First-principles data

In₃Na₃GeO₈ (space group R-3m); r2SCAN shifted to the HSE06 gap; ordinary refractive index at 589 nm 1.88; c-axis refractive index at 589 nm 1.78
CoNa₅F₈ (space group Cmmm); r2SCAN+U shifted to the HSE06 gap; refractive index along the a axis at 589 nm 1.39; RI at 589 nm (along b) 1.37; c-axis refractive index at 589 nm 1.40
HfAgCsS₃ (space group P2₁/m); r2SCAN+rVV10 shifted to the HSE06 gap; refractive index n at 19° from [100] (λ = 589 nm) 2.42; RI at 589 nm (along b) 2.69; n at 589 nm along the indicatrix axis 42° from the crystallographic c axis 2.71
GeSb4S7 (space group P-3m1); r2SCAN+rVV10 shifted to the HSE06 gap; ordinary refractive index at 589 nm 6.46; c-axis refractive index at 589 nm 4.61
FeLiHP₂O₇ (space group P-1); r2SCAN+U shifted to the HSE06 gap; real part of the refractive index at 589 nm with the electric field 44° off the b axis 1.64; refractive index n at 17° from [100] (λ = 589 nm) 1.66; n at 589 nm along the indicatrix axis 52° from the crystallographic c axis 1.69
Pb₃P₂O₈ (space group C2/c); r2SCAN shifted to the HSE06 gap; refractive index n at 24° from [100] (λ = 589 nm) 1.96; RI at 589 nm (along b) 1.98; n at 589 nm along the indicatrix axis 47° from the crystallographic c axis 1.99 [expt.: refractive index = 1.9702 (single crystal, at 589 nm, in the basal plane)]
ZrCuTlSe₃ (space group Cmcm); r2SCAN shifted to the HSE06 gap; refractive index along the a axis at 589 nm 3.80; RI at 589 nm (along b) 3.29; c-axis refractive index at 589 nm 4.13
KHgHF₆ (space group P-1); r2SCAN shifted to the HSE06 gap; n at 589 nm along the indicatrix axis 28° from the crystallographic c axis 1.41; real part of the refractive index at 589 nm with the electric field 34° off the b axis 1.82; refractive index n at 38° from [100] (λ = 589 nm) 1.86
AgTeOF₃ (space group P4₂/n); r2SCAN shifted to the HSE06 gap; ordinary refractive index at 589 nm 1.83; c-axis refractive index at 589 nm 1.86
RbCoRuCl6 (space group C2); r2SCAN+U+rVV10 shifted to the HSE06 gap; n at 589 nm along the indicatrix axis 11° from the crystallographic c axis 1.84; refractive index n at 11° from [100] (λ = 589 nm) 1.94; RI at 589 nm (along b) 1.98
C₁₀H₁₃ClO₂ (space group P2₁); r2SCAN+rVV10 shifted to the HSE06 gap; RI at 589 nm (along b) 1.66; refractive index (589 nm, nearly ⊥ bc plane) 1.75; n at 589 nm along the indicatrix axis 5° from the crystallographic c axis 1.86
In₂BaSe₄ (space group Cccm); r2SCAN+rVV10 shifted to the HSE06 gap; refractive index along the a axis at 589 nm 2.75; RI at 589 nm (along b) 2.53; c-axis refractive index at 589 nm 2.53
Tl₃Li₂Br₅ (space group Immm); r2SCAN shifted to the HSE06 gap + SOC; refractive index along the a axis at 589 nm 2.31; RI at 589 nm (along b) 2.34; c-axis refractive index at 589 nm 2.26
PbCo₂(HPO₄)(PO₄)(OH)·H₂O (space group P2₁/m); r2SCAN+U shifted to the HSE06 gap; refractive index n at 12° from [100] (λ = 589 nm) 1.79; RI at 589 nm (along b) 1.80; n at 589 nm along the indicatrix axis 36° from the crystallographic c axis 1.81
Cs₂NpO₆ (space group Immm); r2SCAN shifted to the HSE06 gap; refractive index along the a axis at 589 nm 1.67; RI at 589 nm (along b) 1.88; c-axis refractive index at 589 nm 1.87
V₂InBiO₈ (space group P-3m1); r2SCAN shifted to the HSE06 gap; ordinary refractive index at 589 nm 2.11; c-axis refractive index at 589 nm 2.19